| formula | symmetry | theory | result |
|---|---|---|---|
| K2MoI4Cl2 | C2/m, #12 | r2SCAN+U+rVV10 | electron mass 9° off the a-axis 1.4 m0; electron effective mass along b 2.2 m0; me* at 9° from the ab-plane normal 2.7 m0 |
| terbium(III) telluride | Fddd, #70 | r2SCAN+rVV10 | electron effective mass along a 0.31 m0; electron effective mass along the c axis 0.32 m0; electron effective mass along b 0.33 m0 |
| RaPtH6 | R-3m | r2SCAN meta-GGA | me* in the ab plane 0.45 m0; electron effective mass along the c axis 0.50 m0 |
| Mn3V(PO4)4 | Pm, #6 | r2SCAN+U | electron effective mass along b 1.3 m0; me* at 9° from the ab-plane normal 2.8 m0; electron mass 9° off the a-axis 16 m0 |
| cobalt carbodiimide | P63/mmc, #194 | r2SCAN meta-GGA | me* in the ab plane 2.5 m0 |
| In5As3S3 | Pmm2, #25 | r2SCAN+rVV10 | electron effective mass along a 0.091 m0; electron effective mass along the c axis 0.13 m0; electron effective mass along b 0.14 m0 |
| MgVCl4 | P2/m | r2SCAN+U+rVV10 | electron effective mass along b 2.6 m0; electron mass 4° off the a-axis 33 m0; me* at 4° from the ab-plane normal 41 m0 |
| palladium(II) fluorosulfate | P-3, #147 | r2SCAN+rVV10 | me* in the ab plane 27 m0 |
| Y2Si9B36C | Cm, #8 | r2SCAN meta-GGA | me* at 23° from the ab-plane normal 0.49 m0; electron effective mass along b 0.54 m0; electron effective mass along an axis tilted 5 degrees from [10−1] 0.75 m0 |
| RbTcHCl6 | P1 | r2SCAN+rVV10 | [10−1]-direction electron mass 7.4 m0; electron effective mass along an axis tilted 11 degrees from [111] 40 m0 |
| Cs3NaV2Cl9 | C2/m, #12 | r2SCAN+U+rVV10 | electron effective mass along an axis tilted 18 degrees from [101] 9.8 m0 |
| LaCuPuS4 | P-1 | r2SCAN meta-GGA | me* at 23° from c 8.3 m0; electron effective mass along an axis tilted 7 degrees from [110] 11 m0; electron effective mass along an axis tilted 18 degrees from [1−1−1] 18 m0 |